DFT results

r2SCAN run on YMgO (Cmce) finished: elastic modulus c44 = 46.8 GPa, elastic modulus c55 = 7.8 GPa, elastic modulus c66 = 7.2 GPa
r2SCAN run on Ca2Pt4ZnSi3 (P-4m2) finished: bare plasma frequency ω_pl = 4.66 eV, v_F,rms = 5.65 ×10⁵ m/s, ρ_0 × λ = 13.3 ×10⁻¹⁶ Ω m², minimum plasma frequency = 3.50 eV, maximum plasma energy ħω_p = 5.14 eV, ρ_0λ along the best axis = 10.7 ×10⁻¹⁶ Ω m²